Computed values

Q: What does r2SCAN+rVV10 give for Cd2Hg2ZnSe5 (space group R3m)?
A: The unit-cell volume (hexagonal axes, 30 atoms) is 821.8 Å³ and the volume per atom is 27.39 Å³.

Task: estimate the RPBE result for intermetallic LiGa<sub>2</sub> (space group Fm-3m, no. 225).
Answer: unit-cell volume 225.2 Å³ and number of atoms in the cell 12

Q: What does GFN1-xTB (tight binding) give for Si2CGe (space group P3m1)?
A: The unit-cell volume (4 atoms) is 66.46 Å³.

Task: estimate the r²SCAN result for yttrium scandium gallium nitride (YSc<sub>4</sub>GaN<sub>6</sub>) (space group P-3m1, no. 164).
Answer: unit-cell volume 139.6 Å³, number of formula units Z 1 and volume per atom 11.64 Å³

Q: What does PBE give for C14 ZrAl2 (space group P63/mmc)?
A: The unit-cell volume is 212.9 Å³, the number of formula units Z is 4 and the volume per atom is 17.74 Å³.

Task: estimate the r2SCAN+rVV10 result for GaSe (space group I4/mcm).
Answer: unit-cell volume 370.6 Å³ and number of atoms in the cell 16

Task: estimate the vdW-DF-cx result for InAlN2 (space group P3m1).
Answer: unit-cell volume 51.94 Å³ and number of atoms in the cell 4

Q: What does r2SCAN+U+rVV10 give for cesium strontium chromium iodide (Cs<sub>2</sub>SrCrI<sub>6</sub>) (space group C2/m, no. 12)?
A: The unit-cell volume is 885.4 Å³, the number of formula units Z is 2 and the volume per atom is 44.27 Å³.